DFT results

With HSE06+SOC, we obtain for hexagonal SrIn2N2 (space group P6_3/mmc, No. 194) an undoped electrical conductivity over relaxation time along the a axis at 600 K of 6.1e-05 ×10¹⁸ per Ω m s, an undoped electrical conductivity over relaxation time along the a axis at 900 K of 0.0042 ×10¹⁸ per Ω m s, a conductivity-to-relaxation-time ratio (undoped, c direction, 600 K) of 0.00015 ×10¹⁸ per Ω m s and a conductivity-to-relaxation-time ratio (undoped, c direction, 900 K) of 0.0091 ×10¹⁸ per Ω m s. With r2SCAN+SOC, we obtain for rhombohedral TlScSe2 (space group R-3m, No. 166) (remark: The undoped crystal's own electrons and holes change the coefficient by 10 μV/K or more up to 10¹⁸ per cm³ at 900 K, and the second set's often at heavier doping and lower temperature too. Those values hang on the gap, and on giving electrons and holes the same relaxation time. r2SCAN usually makes a gap too narrow. HSE06 gives these bands a gap of 0.88 eV) an intrinsic σ/τ at 600 K of 0.0088 ×10¹⁸ per Ω m s and an intrinsic σ/τ at 900 K of 0.16 ×10¹⁸ per Ω m s. Calculations on ThRh2 (space group P63/mmc) with r2SCAN+SOC (remark: The undoped crystal's own electrons and holes change the coefficient by 10 μV/K or more up to 10²¹ per cm³ at 300 K, up to 10²¹ at 600 K and up to 10²¹ at 900 K, and the second set's often at heavier doping and lower temperature too. Those values, of which some even have their sign reversed, hang on the overlap, and on giving electrons and holes the same relaxation time. HSE06 gives these bands no gap) yield an undoped electrical conductivity over relaxation time along the a axis at 300 K of 90 ×10¹⁸ per Ω m s, an undoped electrical conductivity over relaxation time along the a axis at 600 K of 91 ×10¹⁸ per Ω m s, an undoped electrical conductivity over relaxation time along the a axis at 900 K of 94 ×10¹⁸ per Ω m s, a conductivity-to-relaxation-time ratio (undoped, c direction, 300 K) of 55 ×10¹⁸ per Ω m s, a conductivity-to-relaxation-time ratio (undoped, c direction, 600 K) of 60 ×10¹⁸ per Ω m s and a conductivity-to-relaxation-time ratio (undoped, c direction, 900 K) of 69 ×10¹⁸ per Ω m s. With HSE06+SOC, we obtain for orthorhombic silicon monosulfide (SiS) (space group Cmc2_1, No. 36) an intrinsic σ/τ at 600 K of 0.0019 ×10¹⁸ per Ω m s and an intrinsic σ/τ at 900 K of 0.050 ×10¹⁸ per Ω m s. With r2SCAN+SOC, we obtain for PMCA CZTS (remark: The undoped crystal's own electrons and holes change the coefficient by 10 μV/K or more up to 10¹⁸ per cm³ at 300 K, up to 10²⁰ at 600 K and up to 10²⁰ at 900 K, and the second set's often at heavier doping and lower temperature too. Those values, of which some even have their sign reversed, hang on the gap, and on giving electrons and holes the same relaxation time. r2SCAN usually makes a gap too narrow. HSE06 gives these bands a gap of 0.98 eV) an intrinsic σ/τ at 300 K of 0.044 ×10¹⁸ per Ω m s, an intrinsic σ/τ at 600 K of 0.80 ×10¹⁸ per Ω m s and an intrinsic σ/τ at 900 K of 2.8 ×10¹⁸ per Ω m s. With r2SCAN+SOC, we obtain for Ca5Ga2As6 (space group Pbam) (remark: The undoped crystal's own electrons and holes change the coefficient by 10 μV/K or more up to 10¹⁹ per cm³ at 600 K and up to 10²⁰ at 900 K, and the second set's often at heavier doping and lower temperature too. Those values, of which some even have their sign reversed, hang on the gap, and on giving electrons and holes the same relaxation time. r2SCAN usually makes a gap too narrow. HSE06 gives these bands a gap of 0.69 eV) a conductivity-to-relaxation-time ratio (undoped, c direction, 300 K) of 0.0054 ×10¹⁸ per Ω m s, a conductivity-to-relaxation-time ratio (undoped, c direction, 600 K) of 0.53 ×10¹⁸ per Ω m s and a conductivity-to-relaxation-time ratio (undoped, c direction, 900 K) of 2.9 ×10¹⁸ per Ω m s. With r2SCAN+SOC, we obtain for tetragonal Ba5Bi2OTe (space group P4/mmm, No. 123) (remark: The undoped crystal's own electrons and holes change the coefficient by 10 μV/K or more up to 10¹⁸ per cm³ at 600 K and up to 10¹⁹ at 900 K, and the second set's often at heavier doping and lower temperature too. Those values hang on the gap, and on giving electrons and holes the same relaxation time. r2SCAN usually makes a gap too narrow) an intrinsic σ/τ at 300 K of 0.0090 ×10¹⁸ per Ω m s, an intrinsic σ/τ at 600 K of 0.25 ×10¹⁸ per Ω m s and an intrinsic σ/τ at 900 K of 0.96 ×10¹⁸ per Ω m s. With HSE06+SOC, we obtain for hexagonal BaPt (space group P6_3/mmc, No. 194) an intrinsic σ/τ at 300 K of 92 ×10¹⁸ per Ω m s, an intrinsic σ/τ at 600 K of 99 ×10¹⁸ per Ω m s and an intrinsic σ/τ at 900 K of 110 ×10¹⁸ per Ω m s. Calculations on orthorhombic ZrPdGe (space group Pnma, No. 62) with HSE06+SOC yield an undoped electrical conductivity over relaxation time along the a axis at 300 K of 16 ×10¹⁸ per Ω m s, an undoped electrical conductivity over relaxation time along the a axis at 600 K of 18 ×10¹⁸ per Ω m s, an undoped electrical conductivity over relaxation time along the a axis at 900 K of 21 ×10¹⁸ per Ω m s, a conductivity-to-relaxation-time ratio (undoped, b direction, 300 K) of 28 ×10¹⁸ per Ω m s, a conductivity-to-relaxation-time ratio (undoped, b direction, 600 K) of 33 ×10¹⁸ per Ω m s and a conductivity-to-relaxation-time ratio (undoped, b direction, 900 K) of 40 ×10¹⁸ per Ω m s. Calculations on monoclinic Mg2Si2AsP3 (space group C2, No. 5) with r2SCAN+SOC yield an intrinsic σ/τ at 900 K of 0.00033 ×10¹⁸ per Ω m s. With HSE06+SOC, we obtain for monoclinic Sn4TeSe2S (space group P2/m, No. 10) an undoped electrical conductivity over relaxation time along the best-conducting direction at 300 K of 12 ×10¹⁸ per Ω m s, an undoped electrical conductivity over relaxation time along the best-conducting direction at 600 K of 14 ×10¹⁸ per Ω m s, an undoped electrical conductivity over relaxation time along the best-conducting direction at 900 K of 19 ×10¹⁸ per Ω m s, an undoped electrical conductivity over relaxation time along the second principal axis at 300 K of 11 ×10¹⁸ per Ω m s, an undoped electrical conductivity over relaxation time along the second principal axis at 600 K of 14 ×10¹⁸ per Ω m s and an undoped electrical conductivity over relaxation time along the second principal axis at 900 K of 19 ×10¹⁸ per Ω m s. Calculations on 3R-molybdenum sulfide selenide with r2SCAN+SOC (remark: The undoped crystal's own electrons and holes change the coefficient by 10 μV/K or more up to 10¹⁸ per cm³ at 900 K, and the second set's often at heavier doping and lower temperature too. Those values hang on the gap, and on giving electrons and holes the same relaxation time. r2SCAN usually makes a gap too narrow. HSE06 gives these bands a gap of 1.33 eV) yield an undoped electrical conductivity over relaxation time along the a axis at 600 K of 0.0011 ×10¹⁸ per Ω m s, an undoped electrical conductivity over relaxation time along the a axis at 900 K of 0.043 ×10¹⁸ per Ω m s, a conductivity-to-relaxation-time ratio (undoped, c direction, 600 K) of 0.00087 ×10¹⁸ per Ω m s and a conductivity-to-relaxation-time ratio (undoped, c direction, 900 K) of 0.033 ×10¹⁸ per Ω m s. Calculations on monoclinic BiScSe3 (space group P2_1/m, No. 11) with HSE06+SOC yield an intrinsic σ/τ at 600 K of 0.0015 ×10¹⁸ per Ω m s and an intrinsic σ/τ at 900 K of 0.037 ×10¹⁸ per Ω m s. With HSE06+SOC, we obtain for hexagonal Rb3Bi an undoped electrical conductivity over relaxation time along the a axis at 300 K of 1.3 ×10¹⁸ per Ω m s, an undoped electrical conductivity over relaxation time along the a axis at 600 K of 3.4 ×10¹⁸ per Ω m s, an undoped electrical conductivity over relaxation time along the a axis at 900 K of 5.8 ×10¹⁸ per Ω m s, a conductivity-to-relaxation-time ratio (undoped, c direction, 300 K) of 2.2 ×10¹⁸ per Ω m s, a conductivity-to-relaxation-time ratio (undoped, c direction, 600 K) of 4.9 ×10¹⁸ per Ω m s and a conductivity-to-relaxation-time ratio (undoped, c direction, 900 K) of 7.9 ×10¹⁸ per Ω m s. With r2SCAN+SOC, we obtain for monoclinic ordered GeTe0.5Se0.5 (space group Pm, No. 6) (remark: The undoped crystal's own electrons and holes change the coefficient by 10 μV/K or more up to 10¹⁸ per cm³ at 300 K, up to 10¹⁹ at 600 K and up to 10²⁰ at 900 K, and the second set's often at heavier doping and lower temperature too. Those values hang on the gap, and on giving electrons and holes the same relaxation time. r2SCAN usually makes a gap too narrow. HSE06 gives these bands a gap of 0.11 eV) an intrinsic σ/τ at 300 K of 0.40 ×10¹⁸ per Ω m s, an intrinsic σ/τ at 600 K of 1.9 ×10¹⁸ per Ω m s and an intrinsic σ/τ at 900 K of 5.0 ×10¹⁸ per Ω m s. Calculations on chalcopyrite CdGeAs2 (space group I-42d) with r2SCAN+SOC (remark: The undoped crystal's own electrons and holes change the coefficient by 10 μV/K or more up to 10¹⁹ per cm³ at 600 K and up to 10¹⁹ at 900 K, and the second set's often at heavier doping and lower temperature too. Those values, of which some even have their sign reversed, hang on the gap, and on giving electrons and holes the same relaxation time. r2SCAN usually makes a gap too narrow. HSE06 gives these bands a gap of 0.52 eV) yield an intrinsic σ/τ at 300 K of 0.044 ×10¹⁸ per Ω m s, an intrinsic σ/τ at 600 K of 0.41 ×10¹⁸ per Ω m s and an intrinsic σ/τ at 900 K of 1.1 ×10¹⁸ per Ω m s. With HSE06+SOC, we obtain for monoclinic ordered WSe0.5S1.5 (space group Pm, No. 6) an intrinsic σ/τ at 900 K of 0.0012 ×10¹⁸ per Ω m s. Calculations on BaAu2Te2 (space group I41/amd) with HSE06+SOC yield an intrinsic σ/τ at 900 K of 0.00022 ×10¹⁸ per Ω m s. Calculations on SrGe3S4 (space group Pm) with HSE06+SOC yield an undoped electrical conductivity over relaxation time along the best-conducting direction at 600 K of 0.00010 ×10¹⁸ per Ω m s, an undoped electrical conductivity over relaxation time along the best-conducting direction at 900 K of 0.0084 ×10¹⁸ per Ω m s, an undoped electrical conductivity over relaxation time along the second principal axis at 600 K of 7.4e-05 ×10¹⁸ per Ω m s, an undoped electrical conductivity over relaxation time along the second principal axis at 900 K of 0.0058 ×10¹⁸ per Ω m s, an undoped electrical conductivity over relaxation time along the third principal axis at 600 K of 8.6e-06 ×10¹⁸ per Ω m s and an undoped electrical conductivity over relaxation time along the third principal axis at 900 K of 0.00061 ×10¹⁸ per Ω m s. Calculations on cubic ordered Cd0.25Zn0.75Te (space group P-43m, No. 215) with HSE06+SOC yield an intrinsic σ/τ at 900 K of 8.1e-05 ×10¹⁸ per Ω m s. Calculations on LaMgSn2 (space group I-42m) with r2SCAN+SOC (remark: The undoped crystal's own electrons and holes change the coefficient by 10 μV/K or more up to 10²¹ per cm³ at 300 K, up to 10²¹ at 600 K and up to 10²¹ at 900 K, and the second set's often at heavier doping and lower temperature too. Those values hang on the overlap, and on giving electrons and holes the same relaxation time. r2SCAN can close a real gap. HSE06 gives these bands no gap) yield an intrinsic σ/τ at 300 K of 56 ×10¹⁸ per Ω m s, an intrinsic σ/τ at 600 K of 58 ×10¹⁸ per Ω m s and an intrinsic σ/τ at 900 K of 61 ×10¹⁸ per Ω m s. With r2SCAN+SOC, we obtain for monoclinic zinc tungstate (ZnWO4) (space group P2_1/c, No. 14) (remark: The undoped crystal's own electrons and holes change the coefficient by 10 μV/K or more up to 10¹⁸ per cm³ at 900 K, and the second set's often at heavier doping and lower temperature too. Those values hang on the gap, and on giving electrons and holes the same relaxation time. r2SCAN usually makes a gap too narrow. HSE06 gives these bands a gap of 2.03 eV) an undoped electrical conductivity over relaxation time along the best-conducting direction at 600 K of 0.00023 ×10¹⁸ per Ω m s, an undoped electrical conductivity over relaxation time along the best-conducting direction at 900 K of 0.015 ×10¹⁸ per Ω m s, an undoped electrical conductivity over relaxation time along the second principal axis at 600 K of 0.00014 ×10¹⁸ per Ω m s, an undoped electrical conductivity over relaxation time along the second principal axis at 900 K of 0.0088 ×10¹⁸ per Ω m s, an undoped electrical conductivity over relaxation time along the third principal axis at 600 K of 5.9e-05 ×10¹⁸ per Ω m s and an undoped electrical conductivity over relaxation time along the third principal axis at 900 K of 0.0036 ×10¹⁸ per Ω m s. Calculations on GeAs2-type silicon diphosphide with r2SCAN+SOC yield an undoped electrical conductivity over relaxation time along the a axis at 900 K of 0.0010 ×10¹⁸ per Ω m s, a conductivity-to-relaxation-time ratio (undoped, b direction, 900 K) of 0.00086 ×10¹⁸ per Ω m s and a conductivity-to-relaxation-time ratio (undoped, c direction, 900 K) of 0.0059 ×10¹⁸ per Ω m s. Calculations on parkerite-type Pd3Bi2Se2 with HSE06+SOC yield an undoped electrical conductivity over relaxation time along the third principal axis at 300 K of 130 ×10¹⁸ per Ω m s, an undoped electrical conductivity over relaxation time along the third principal axis at 600 K of 130 ×10¹⁸ per Ω m s and an undoped electrical conductivity over relaxation time along the third principal axis at 900 K of 130 ×10¹⁸ per Ω m s. With r2SCAN+SOC, we obtain for orthorhombic ZnSiAsP (space group I2_12_12_1, No. 24) an intrinsic σ/τ at 900 K of 0.0016 ×10¹⁸ per Ω m s. Calculations on SrLaAuTe2Se (space group Cmcm) with r2SCAN+SOC (remark: The undoped crystal's own electrons and holes change the coefficient by 10 μV/K or more up to 10¹⁸ per cm³ at 900 K, and the second set's often at heavier doping and lower temperature too. Those values hang on the gap, and on giving electrons and holes the same relaxation time. r2SCAN usually makes a gap too narrow) yield an undoped electrical conductivity over relaxation time along the a axis at 600 K of 0.00020 ×10¹⁸ per Ω m s, an undoped electrical conductivity over relaxation time along the a axis at 900 K of 0.012 ×10¹⁸ per Ω m s, a conductivity-to-relaxation-time ratio (undoped, b direction, 600 K) of 0.00011 ×10¹⁸ per Ω m s, a conductivity-to-relaxation-time ratio (undoped, b direction, 900 K) of 0.0068 ×10¹⁸ per Ω m s, a conductivity-to-relaxation-time ratio (undoped, c direction, 600 K) of 8.9e-05 ×10¹⁸ per Ω m s and a conductivity-to-relaxation-time ratio (undoped, c direction, 900 K) of 0.0050 ×10¹⁸ per Ω m s. With r2SCAN+SOC, we obtain for tetragonal Sr2Ca2As2O (space group I4/mmm, No. 139) an intrinsic σ/τ at 900 K of 0.0013 ×10¹⁸ per Ω m s. With r2SCAN+SOC, we obtain for orthorhombic ordered Ba1.5Sr0.5Sn (space group Ibam, No. 72) (remark: The undoped crystal's own electrons and holes change the coefficient by 10 μV/K or more up to 10¹⁸ per cm³ at 300 K, up to 10¹⁹ at 600 K and up to 10²⁰ at 900 K, and the second set's often at heavier doping and lower temperature too. Those values hang on the gap, and on giving electrons and holes the same relaxation time. r2SCAN usually makes a gap too narrow) an undoped electrical conductivity over relaxation time along the a axis at 300 K of 0.081 ×10¹⁸ per Ω m s, an undoped electrical conductivity over relaxation time along the a axis at 600 K of 0.81 ×10¹⁸ per Ω m s, an undoped electrical conductivity over relaxation time along the a axis at 900 K of 2.5 ×10¹⁸ per Ω m s, a conductivity-to-relaxation-time ratio (undoped, b direction, 300 K) of 0.011 ×10¹⁸ per Ω m s, a conductivity-to-relaxation-time ratio (undoped, b direction, 600 K) of 0.35 ×10¹⁸ per Ω m s and a conductivity-to-relaxation-time ratio (undoped, b direction, 900 K) of 1.5 ×10¹⁸ per Ω m s. Calculations on AgTiF5 (space group Immm) with r2SCAN+SOC yield an undoped electrical conductivity over relaxation time along the a axis at 900 K of 0.00030 ×10¹⁸ per Ω m s, a conductivity-to-relaxation-time ratio (undoped, b direction, 900 K) of 0.00014 ×10¹⁸ per Ω m s and a conductivity-to-relaxation-time ratio (undoped, c direction, 900 K) of 0.00029 ×10¹⁸ per Ω m s. With HSE06+SOC, we obtain for In3AsP2 (space group Cc) an intrinsic σ/τ at 600 K of 0.00017 ×10¹⁸ per Ω m s and an intrinsic σ/τ at 900 K of 0.0088 ×10¹⁸ per Ω m s. Calculations on SrCuNb2O6F (space group I-4m2) with r2SCAN+SOC (remark: The undoped crystal's own electrons and holes change the coefficient by 10 μV/K or more up to 10²⁰ per cm³ at 300 K, up to 10²¹ at 600 K and up to 10²¹ at 900 K, and the second set's often at heavier doping and lower temperature too. Those values, of which some even have their sign reversed, hang on the gap, and on giving electrons and holes the same relaxation time. r2SCAN usually makes a gap too narrow. HSE06 gives these bands a gap of 1.28 eV; The holes are so heavy that they may hop rather than move in bands, which the calculation assumes) yield an intrinsic σ/τ at 300 K of 0.36 ×10¹⁸ per Ω m s, an intrinsic σ/τ at 600 K of 3.8 ×10¹⁸ per Ω m s and an intrinsic σ/τ at 900 K of 9.4 ×10¹⁸ per Ω m s. With r2SCAN+SOC, we obtain for rhombohedral HgCdTeSe (space group R3m, No. 160) (remark: The undoped crystal's own electrons and holes change the coefficient by 10 μV/K or more up to 10¹⁹ per cm³ at 300 K, up to 10¹⁹ at 600 K and up to 10²⁰ at 900 K, and the second set's often at heavier doping and lower temperature too. Those values, of which some even have their sign reversed, hang on the overlap, and on giving electrons and holes the same relaxation time. r2SCAN can close a real gap. HSE06 gives these bands a gap of 0.10 eV) an undoped electrical conductivity over relaxation time along the a axis at 300 K of 0.78 ×10¹⁸ per Ω m s, an undoped electrical conductivity over relaxation time along the a axis at 600 K of 1.9 ×10¹⁸ per Ω m s, an undoped electrical conductivity over relaxation time along the a axis at 900 K of 3.3 ×10¹⁸ per Ω m s, a conductivity-to-relaxation-time ratio (undoped, c direction, 300 K) of 0.32 ×10¹⁸ per Ω m s, a conductivity-to-relaxation-time ratio (undoped, c direction, 600 K) of 0.99 ×10¹⁸ per Ω m s and a conductivity-to-relaxation-time ratio (undoped, c direction, 900 K) of 1.9 ×10¹⁸ per Ω m s.